Computed values

[DD-PBE0] GeSi₅C₆ in No. 25, keeping the SnSi₅C₆ lattice: computed direct band gap = 2.240 eV
[r2SCAN with HSE06 band edges] SiC in No. 156, P substitutional on C (P(C)), 1a site at (0, 0, 0.55): (1+/0) defect level below the bottom of the conduction band = 0.05 eV [lab value: SiC (6H, P63mc): defect level below the conduction band = 80 meV (for P, donor, hexagonal site)]
[r2SCAN with HSE06 band edges] Hf2ON2 in P1, Hf vacancy, site 1a at 0.3 0.04 0.75, in the growth that favours it most (remark: further charges may be stable): defect formation energy E^f for a mid-gap Fermi level = 6.06 eV
[r2SCAN with HSE06 band edges] amorphous Si3N4 on Si(111) (remark: this method missed its lab check): valence band offset (VBO, barrier for holes from the semiconductor into the insulator) = 1.57 eV, Ec(insulator) − Ev(semiconductor) = 2.20 eV [lab value: the interface of Si with Si3N4 (amorphous): valence band offset = 1.7 eV (in size, film, both layers hydrogenated amorphous, approximate, XPS)]